Computed values

Mg3V2O8 (space group R-3m), temperature: 300, grain: 20, mass of: Mg, mass: 114.8 by Boltzmann equation in the hybrid HSE06, with Mg's mass set to 114.8 -> share of the lattice thermal conductivity that is tunnelling between modes at 300 K by the Boltzmann equation in HSE06, with one element's mass changed 5.97 %, share of the heat-carrying phonons' scattering that is by four-phonon collisions at 300 K by the Boltzmann equation in HSE06, with one element's mass changed 7.1 %, free path beyond which half of the heat is carried at 300 K by the Boltzmann equation in HSE06, with one element's mass changed 57.1 nm, lattice thermal conductivity along a at 300 K by the Boltzmann equation in HSE06, with one element's mass changed 4.90 W/(m K), lattice thermal conductivity along b at 300 K by the Boltzmann equation in HSE06, with one element's mass changed 4.90 W/(m K), lattice thermal conductivity along c at 300 K by the Boltzmann equation in HSE06, with one element's mass changed 5.64 W/(m K)
MgGeS₃O₁₂ (space group R3c) by DFT-r2SCAN (remark: signs depend on the cell's orientation) -> second-harmonic coefficient (d33) 0.72 pm/V, second-harmonic coefficient (d22) 0.47 pm/V, second-harmonic coefficient (d31) 0.15 pm/V
Li4Ni3Mn(PO4)4 (space group Pm) by r2SCAN+U -> distance to the next valence band of its spin 0.09 eV, distance to the valence top of the other spin 1.25 eV
Ba₃Ti on a HfSiO₄ substrate by DFT-r2SCAN (remark: a learned potential made the glass; this method failed a lab check: effective work function on HfO₂) -> effective work function 3.579 eV
Bi₂Ni₄Zr₃Sb₂ (space group I4̄2m) by DFT-r2SCAN -> energy above hull 20 meV/atom, cohesive energy 4.70 eV/atom, density 8.53 g/cm³, formation energy with spin-orbit coupling -0.552 eV/atom
NbPt (space group P2/m), on the lattice of NbCu by HISS -> density of states within about 0.2 eV of the Fermi level 0.324 states/eV per atom
Sr2PdAuAl4 (space group Amm2) by DFT-r2SCAN -> nearest neighbours (Pd–Al) 2.55 Å, nearest neighbours (Au–Al) 2.60 Å, nearest neighbours (Sr–Pd) 3.13 Å, nearest neighbours (Sr–Au) 3.17 Å
TlSe-type In₀.₅Ga₀.₅Te, (100)-oriented surface, film 12.4 angstroms in thickness by r2SCAN+rVV10 -> surface ionization energy 5.10 eV
RbZnPuTe3 (space group Cmcm) by r2SCAN+rVV10 -> formation energy -1.15 eV/atom
Sc₃N₂ (space group P3̄m1), (0001)-oriented surface, outermost layer Sc, subsurface N by DFT-r2SCAN -> tensile surface stress averaged over directions 0.9 N/m
CdRb₂GeS₄ (space group I4̄) by DFT-r2SCAN -> static dielectric constant 9.8
Au₃Sc₄Ge (space group R3̄m) by DFT-r2SCAN -> states at the Fermi level 0.50 per eV per atom
Li₆NaCsSi₈O₂₀ (space group P1), spin-restricted by r2SCAN+rVV10 -> formation energy -2.81 eV/atom
VZrGe (space group P4/nmm) by DFT-HSE06 -> calculated band gap 0.00 eV
Mg4Ag2Ga5 (space group P2/m) by DFT-r2SCAN -> volume 18.2 Å³/atom
In₃V₄Ti₂N₃ (space group C2/c) by DFT-r2SCAN -> formation energy -0.91 eV/atom
Y₇C₂NI₁₂ (space group P1̄) by r2SCAN+rVV10 -> electrons per atom (filled shells, I 5p) 5.3, band centre from the valence band top (filled shells, I 5p) -2.70 eV
MnP₂ (manganese diphosphide) (space group Pnnm) by DFT-r2SCAN -> shear modulus 112 GPa, Young's modulus 254 GPa
CdCN₃H₆Br₃ (guanidinium tribromocadmate) (space group C2/c), n-type conduction by HSE06 + spin-orbit coupling -> Seebeck coefficient at 600 K (doping 1e+18 per cm³) -484 μV/K, Seebeck coefficient at 600 K (doping 1e+19 per cm³) -289 μV/K, Seebeck coefficient at 600 K (doping 1e+20 per cm³) -118 μV/K
Au₂CaSe₂ (space group P3̄m1) by DFT (LDA) -> calculated band gap 0.00 eV
interface of Si with Si₁₋ₓGeₓ (x = 0.65625) (substrate: Ge(001)) by HSE06 + spin-orbit coupling -> electron barrier from the first layer into the second 0.589 eV, hole barrier from the first layer into the second -0.321 eV, calculated first layer's gap 0.469 eV, calculated second layer's gap 0.737 eV
PdFeCl₆ (space group C2/c) by r2SCAN+U+rVV10 -> mean electron effective mass 15.00 m_e
EuOF (europium oxyfluoride) (space group R3̄m) by DFT-r2SCAN -> net magnetic moment 0.00 μB/atom
SnSc₃ (space group P6₃/mmc) by DFT-HSE06 -> calculated band gap 0.00 eV
ZnCd₂MgO₄ (space group Imma) by DFT-r2SCAN -> strongest infrared line 291 cm-1, strongest infrared line's intensity 1434 km/mol, total infrared intensity 5157 km/mol, highest polar longitudinal frequency 540 cm-1
In₃Sc₃Te₄I₄ (space group R3m) by r2SCAN+rVV10 -> net magnetic moment 0.00 μB/atom
TiAl(101)/Te₂O₅(101̄) junction by r2SCAN+rVV10 (remark: this method failed a lab check: work of separation) -> work of separation 5.11 J/m²
a-SiZrCaON (28.1 at.% Si, 7.7 at.% Zr, 2.7 at.% Ca, 35.6 at.% O and 25.8 at.% N) by r2SCAN+rVV10 (remark: a learned potential made the glass) -> mean Born charge (Ca) 2.55 e, mean Born charge (N) -2.37 e, mean Born charge (O) -2.03 e, mean Born charge (Si) 3.27 e, mean Born charge (Zr) 4.51 e
half-Heusler SnIrTi by DFT-r2SCAN -> sizes of spin moments (with spin-orbit coupling, Ti) 0.51 μB, net spin moment (with spin-orbit coupling) 0.81 μB per formula unit
C₁₅H₁₅N₃O₂S (space group P1̄) by r2SCAN+rVV10 shifted to the HSE06 gap -> refractive index at long wavelengths 1.91, electronic permittivity 3.65, refractive index at 589 nm 2.03, birefringence at long wavelengths 0.637, birefringence at 589 nm 0.845, onset of direct absorption at 1 per μm 3.28 eV
Pnma Mg2SiO4(100) on Immm RbO(011) by r2SCAN+rVV10 -> work of separation 1.04 J/m², shortest distance across 2.03 Å, interface dipole 1.83 eV
TiNp₃K₂O₁₂ (space group R3̄m) by DFT-r2SCAN -> electron density of states mass 4.6 m_e, effective density of conduction states at 300 K 2.5e+20 per cm³, distance to the next conduction band of its spin 0.00 eV, hole density of states mass 23 m_e, effective density of valence states at 300 K 2.7e+21 per cm³, distance to the next valence band of its spin 0.00 eV